Simulation summary

AuSe (C2/c) | r²SCAN | Au-5d N(EF) per eV per Au atom: 0.14 | Se-4p N(EF) per eV per Se atom: 0.32
SrCaZn2Ge2 (P-3m1) | r²SCAN | solar energy absorption of an opaque layer: 50 % | visible transmittance T_vis at a film thickness of 10 nm: 17 % | energy width ΔE of the hyperbolic window: 0.00 eV | average interband dielectric loss factor ε″ over the 800–2500 nm band: 7.7
In0.25Ga0.75As0.1875P0.8125/In0.375Ga0.625P on In0.375Ga0.625P(001) | HSE06 + SOC | CBO (In0.375Ga0.625P − In0.25Ga0.75As0.1875P0.8125): 0.000 eV | VBO (In0.25Ga0.75As0.1875P0.8125 − In0.375Ga0.625P): 0.120 eV | calculated band gap of In0.25Ga0.75As0.1875P0.8125: 1.938 eV | calculated band gap of In0.375Ga0.625P: 2.057 eV
PtMn2O6 (P321) | r²SCAN+U | compression modulus: 225 GPa